| compound | symmetry | method | result |
|---|---|---|---|
| tetragonal CuIrSr₂N | P4/mmm | DFT (r2SCAN) | mean Sr Bader volume 19.0 Å^3; mean Ir Bader volume 28.4 Å^3; mean Cu Bader volume 29.9 Å^3; mean N Bader volume 12.2 Å^3 |
| SrHfTiIr2 | I-4m2 | DFT (r2SCAN) | mean Sr Bader volume 18.2 Å^3; mean Hf Bader volume 15.4 Å^3; mean Ti Bader volume 11.7 Å^3; mean Ir Bader volume 31.0 Å^3 |
| orthorhombic IrRuHf₂ | Cmcm | DFT (r2SCAN) | mean Hf Bader volume 12.8 Å^3; mean Ru Bader volume 20.2 Å^3; mean Ir Bader volume 24.1 Å^3 |
| rhombohedral Rh₃CaGe₇ | R-3c | DFT (r2SCAN) | mean Ca Bader volume 12.8 Å^3; mean Rh Bader volume 18.8 Å^3; mean Ge Bader volume 16.5 Å^3 |
| Ba3ZnIn3 | C2/m | DFT (r2SCAN) | mean Ba Bader volume 33.1 Å^3; mean Zn Bader volume 25.9 Å^3; mean In Bader volume 42.5 Å^3 |
| MgPt9Sn2 | P4/mmm | DFT (r2SCAN) | mean Mg Bader volume 5.0 Å^3; mean Pt Bader volume 17.7 Å^3; mean Sn Bader volume 13.4 Å^3 |
| orthorhombic Al₄AuY | Cmcm | DFT (r2SCAN) | mean Y Bader volume 16.4 Å^3; mean Au Bader volume 34.9 Å^3; mean Al Bader volume 15.3 Å^3 |
| TlCaHgBr5 | C2/c | r2SCAN+rVV10 | mean Tl Bader volume 33.6 Å^3; mean Ca Bader volume 13.8 Å^3; mean Hg Bader volume 26.3 Å^3; mean Br Bader volume 39.7 Å^3 |
| tetragonal PtCo₂Zr | P4/mmm | DFT (r2SCAN) | mean Zr Bader volume 11.9 Å^3; mean Co Bader volume 12.7 Å^3; mean Pt Bader volume 19.8 Å^3 |
| orthorhombic In₂IrY₆ | Amm2 | DFT (r2SCAN) | mean Y Bader volume 20.4 Å^3; mean Ir Bader volume 41.3 Å^3; mean In Bader volume 44.4 Å^3 |
| monoclinic VNpCaO₆ | P2₁/c | r2SCAN+U | mean Ca Bader volume 12.9 Å^3; mean Np Bader volume 15.2 Å^3; mean V Bader volume 7.0 Å^3; mean O Bader volume 14.8 Å^3 |
| orthorhombic Ir₅Sr₂B₄ | Fmmm | DFT (r2SCAN) | mean Sr Bader volume 16.1 Å^3; mean Ir Bader volume 18.8 Å^3; mean B Bader volume 8.2 Å^3 |